{"formula": "rhombohedral Ta2V3Mn", "sg": "R-3m", "xc": "DFT-r2SCAN", "occupation n_5d per Ta atom": 4.0, "centre of gravity of the occupied Ta 5d states with respect to the Fermi energy [eV]": -2.03, "occupation n_3d per V atom": 4.0, "centre of gravity of the occupied V 3d states with respect to the Fermi energy [eV]": -1.75, "occupation n_3d per Mn atom": 5.9, "centre of gravity of the occupied Mn 3d states with respect to the Fermi energy [eV]": -1.90}
{"formula": "pekovite (SrSi2B2O8)", "xc": "DFT-r2SCAN", "occupation n_3p per Si atom": 0.9, "mean energy of the filled silicon 3p states measured from the valence band edge [eV]": -4.88, "occupation n_2p per B atom": 1.1, "mean energy of the filled boron 2p states measured from the valence band edge [eV]": -5.56, "occupation n_2p per O atom": 5.1, "mean energy of the filled oxygen 2p states measured from the valence band edge [eV]": -2.95}
{"formula": "monoclinic MnAsO2At", "sg": "P21/m", "xc": "DFT-r2SCAN", "occupation n_2p per O atom": 4.9, "mean energy of the filled oxygen 2p states measured from the valence band edge [eV]": -5.08, "occupation n_6p per At atom": 5.4, "mean energy of the filled astatine 6p states measured from the valence band edge [eV]": -2.17}
{"formula": "Ca2RuAl3", "sg": "P63/mmc", "xc": "DFT-r2SCAN", "occupation n_4d per Ru atom": 7.7, "centre of gravity of the occupied Ru 4d states with respect to the Fermi energy [eV]": -1.76, "occupation n_3p per Al atom": 2.5, "centre of gravity of the occupied Al 3p states with respect to the Fermi energy [eV]": -2.55}
{"formula": "cubic Ba2HoReO6", "sg": "Fm-3m", "xc": "DFT-r2SCAN", "occupation n_2p per O atom": 5.0, "centre of gravity of the occupied O 2p states with respect to the Fermi energy [eV]": -4.43}
{"formula": "K2AgBaBr5", "sg": "Cmc21", "xc": "r²SCAN+rVV10", "occupation n_4p per Br atom": 5.7, "mean energy of the filled bromine 4p states measured from the valence band edge [eV]": -1.86}
{"formula": "NiRh4", "sg": "Immm", "xc": "DFT-r2SCAN", "occupation n_3d per Ni atom": 8.7, "centre of gravity of the occupied Ni 3d states with respect to the Fermi energy [eV]": -2.17, "occupation n_4d per Rh atom": 8.2, "centre of gravity of the occupied Rh 4d states with respect to the Fermi energy [eV]": -3.12}
{"formula": "hexagonal Ca3Mg3Zn2", "sg": "P-62m", "xc": "DFT-r2SCAN", "occupation n_3d per Zn atom": 10, "centre of gravity of the occupied Zn 3d states with respect to the Fermi energy [eV]": -7.30}
{"formula": "tetragonal BaPr2In2O7", "sg": "P42/mnm", "xc": "DFT-r2SCAN", "occupation n_5p per Ba atom": 5.9, "mean energy of the filled barium 5p states measured from the valence band edge [eV]": -10.99, "occupation n_5d per Pr atom": 1.2, "mean energy of the filled praseodymium 5d states measured from the valence band edge [eV]": -2.17, "occupation n_5s per In atom": 0.5, "mean energy of the filled indium 5s states measured from the valence band edge [eV]": -4.94}
{"formula": "monoclinic Ba2CuTi2F14", "sg": "C2/c", "xc": "r²SCAN+U", "occupation n_5p per Ba atom": 6.0, "mean energy of the filled barium 5p states measured from the valence band edge [eV]": -9.51, "occupation n_3d per Cu atom": 9.1, "mean energy of the filled copper 3d states measured from the valence band edge [eV]": -2.07, "occupation n_3d per Ti atom": 1.7, "mean energy of the filled titanium 3d states measured from the valence band edge [eV]": -3.96}
{"formula": "triclinic La4Mn3TiO12", "sg": "P-1", "xc": "r²SCAN+U", "occupation n_5d per La atom": 1.1, "mean energy of the filled lanthanum 5d states measured from the valence band edge [eV]": -4.37, "occupation n_4f per La atom": 0.2, "mean energy of the filled lanthanum 4f states measured from the valence band edge [eV]": -3.40, "occupation n_3d per Mn atom": 5.0, "mean energy of the filled manganese 3d states measured from the valence band edge [eV]": -3.85}
{"formula": "orthorhombic BaAgPuSe3", "sg": "Cmcm", "xc": "r²SCAN+rVV10", "occupation n_4d per Ag atom": 9.7, "mean energy of the filled silver 4d states measured from the valence band edge [eV]": -4.77, "occupation n_5p per Ba atom": 6.0, "mean energy of the filled barium 5p states measured from the valence band edge [eV]": -13.67, "occupation n_6d per Pu atom": 2.2, "occupation n_5f per Pu atom": 5.4}
{"formula": "orthorhombic Ba5LaSi6", "sg": "Pnma", "xc": "DFT-r2SCAN", "occupation n_3p per Si atom": 3.4, "centre of gravity of the occupied Si 3p states with respect to the Fermi energy [eV]": -2.44}
{"formula": "orthorhombic FeSbTe", "sg": "Pmn21", "xc": "DFT-r2SCAN", "occupation n_5s per Te atom": 1.8, "centre of gravity of the occupied Te 5s states with respect to the Fermi energy [eV]": -12.22, "occupation n_5p per Te atom": 4.2, "centre of gravity of the occupied Te 5p states with respect to the Fermi energy [eV]": -4.02}
{"formula": "monoclinic CuAuSn6", "sg": "C2/m", "xc": "DFT-r2SCAN", "occupation n_5p per Sn atom": 2.5, "centre of gravity of the occupied Sn 5p states with respect to the Fermi energy [eV]": -2.85}
{"formula": "monoclinic ScHf3Si4", "sg": "Pm", "xc": "DFT-r2SCAN", "occupation n_3d per Sc atom": 2.1, "centre of gravity of the occupied Sc 3d states with respect to the Fermi energy [eV]": -2.01, "occupation n_5d per Hf atom": 3.3, "centre of gravity of the occupied Hf 5d states with respect to the Fermi energy [eV]": -2.50, "occupation n_3p per Si atom": 2.9, "centre of gravity of the occupied Si 3p states with respect to the Fermi energy [eV]": -3.83}
{"formula": "cubic PdBiSb", "sg": "P213", "xc": "DFT-r2SCAN", "occupation n_4d per Pd atom": 9.2, "centre of gravity of the occupied Pd 4d states with respect to the Fermi energy [eV]": -3.57, "occupation n_6s per Bi atom": 1.8, "centre of gravity of the occupied Bi 6s states with respect to the Fermi energy [eV]": -10.95, "occupation n_6p per Bi atom": 3.1, "centre of gravity of the occupied Bi 6p states with respect to the Fermi energy [eV]": -2.86}
{"formula": "hexagonal Hf4CuSnC2", "sg": "P-6m2", "xc": "DFT-r2SCAN", "occupation n_5p per Sn atom": 2.8, "centre of gravity of the occupied Sn 5p states with respect to the Fermi energy [eV]": -3.38, "occupation n_2p per C atom": 3.3, "centre of gravity of the occupied C 2p states with respect to the Fermi energy [eV]": -3.68}
{"formula": "YRu6P4", "sg": "P-6m2", "xc": "DFT-r2SCAN", "occupation n_4d per Y atom": 2.2, "centre of gravity of the occupied Y 4d states with respect to the Fermi energy [eV]": -3.20, "occupation n_4d per Ru atom": 7.3, "centre of gravity of the occupied Ru 4d states with respect to the Fermi energy [eV]": -2.81, "occupation n_3p per P atom": 3.4, "centre of gravity of the occupied P 3p states with respect to the Fermi energy [eV]": -5.15}
{"formula": "monoclinic Y8RuPd2", "sg": "C2/m", "xc": "DFT-r2SCAN", "occupation n_4d per Y atom": 2.0, "centre of gravity of the occupied Y 4d states with respect to the Fermi energy [eV]": -1.41, "occupation n_4d per Ru atom": 7.5, "centre of gravity of the occupied Ru 4d states with respect to the Fermi energy [eV]": -1.87, "occupation n_4d per Pd atom": 9.2, "centre of gravity of the occupied Pd 4d states with respect to the Fermi energy [eV]": -3.38}
{"formula": "hexagonal La6PtSb2", "sg": "P-62m", "xc": "r²SCAN+rVV10", "occupation n_5d per La atom": 2.2, "centre of gravity of the occupied La 5d states with respect to the Fermi energy [eV]": -1.64, "occupation n_4f per La atom": 0.1, "centre of gravity of the occupied La 4f states with respect to the Fermi energy [eV]": -1.44, "occupation n_5d per Pt atom": 8.8, "centre of gravity of the occupied Pt 5d states with respect to the Fermi energy [eV]": -3.56}
{"formula": "orthorhombic Na2Ge2Se5", "sg": "Pna21", "xc": "r²SCAN+rVV10", "occupation n_4s per Ge atom": 1.3, "mean energy of the filled germanium 4s states measured from the valence band edge [eV]": -9.36, "occupation n_4p per Ge atom": 2.3, "occupation n_4p per Se atom": 4.6, "mean energy of the filled selenium 4p states measured from the valence band edge [eV]": -1.89}
{"formula": "tetragonal VSiO(PO4)2", "sg": "P4/ncc", "xc": "r²SCAN+U", "occupation n_3d per V atom": 3.0, "mean energy of the filled vanadium 3d states measured from the valence band edge [eV]": -3.06, "occupation n_3p per Si atom": 0.9, "mean energy of the filled silicon 3p states measured from the valence band edge [eV]": -8.20, "occupation n_3p per P atom": 1.1, "mean energy of the filled phosphorus 3p states measured from the valence band edge [eV]": -7.26}
{"formula": "orthorhombic Ru3Al2Ge", "sg": "Cmmm", "xc": "DFT-r2SCAN", "occupation n_4p per Ge atom": 2.6, "centre of gravity of the occupied Ge 4p states with respect to the Fermi energy [eV]": -4.50}